First-principles data

According to r2SCAN+rVV10, Sr3In2Bi4 [C2/c] has a computed band-gap energy (incl. SOC) of 0.00 eV.
At the r2SCAN level, calcium mercury silicide (CaHgSi) [Cmcm] shows a computed band-gap energy (incl. SOC) of 0.00 eV.